{"formula": "orthorhombic CaGe2Mg", "sg": "Pnma, #62", "xc": "r2SCAN", "interband imaginary permittivity ε″ at 3 eV": 19, "interband imaginary permittivity ε″ at 5 eV": 7.6}
{"formula": "tetragonal ordered TiMnCoGe0.5Si0.5", "sg": "P-4m2, #115", "xc": "r2SCAN", "∂E_g/∂p [meV/GPa]": 5.1, "calculated dE_g/d ln V [eV]": -1.17, "calculated direct-gap volume deformation potential a_V [eV]": -1.17, "bulk modulus (K) [GPa]": 230}
{"formula": "hexagonal Ba2P3Pd6", "sg": "P-62m, #189", "xc": "r2SCAN", "N_5d(E_F) of Ba in states/(eV·Ba atom)": 0.18, "N_4d(E_F) of Pd in states/(eV·Pd atom)": 0.19, "N_3p(E_F) of P in states/(eV·P atom)": 0.28}
{"formula": "Na2GaAlS4", "sg": "I-4", "xc": "r2SCAN", "effective mass of electrons [m₀]": 0.34}